Simulation summary

formula; symmetry; case; functional; remark; result
Gd3Y13O24; No. 5; (110) surface plane, outermost layer YO3, subsurface 2 Y, from the bulk band edges; r²SCAN; -; surface ionization energy 5.0 eV
Cu2BC4NI2; C2; -; r2SCAN+rVV10; -; "density 4.47 g/cm³; energy above competing phases 214 meV/atom; cohesive energy 5.46 eV/atom"
Si2.611Te0.389N4; No. 176; random alloy; r²SCAN; The cell didn't keep the structure that is given, since its atoms moved up to 1.3 Å from their sites, so its values are those of a distorted form; "mean lengths of the given structures bonds (Si–N) 1.75 Å; mean lengths of the given structures bonds (Te–N) 2.13 Å"
CoPS; No. 61; at a temperature of 600 K; r²SCAN; -; "frequency below which heat is carried in 100 nm grains (50%) 158 cm-1; frequency below which heat is carried in 100 nm grains (90%) 266 cm-1"
Sr5Sn2As6; Pbam; As migration by the interstitial mechanism, path: the easiest; HSE06 on a learned potential's paths; -; migration barrier 0.93 eV
Au2SnS2Se; Cmc21; -; GGA-PBEsol; -; calculated band gap 1.2 eV
MnAuSn; No. 216; -; r²SCAN; -; "vibrational free energy (50 K) 22 meV/atom; vibrational free energy (100 K) 16 meV/atom; vibrational free energy (200 K) -10 meV/atom; vibrational free energy (298 K) -46 meV/atom; vibrational free energy (600 K) -204 meV/atom; vibrational free energy (1000 K) -473 meV/atom"
Ba4AuTe3; No. 47; -; r2SCAN+rVV10; -; density 5.61 g/cm³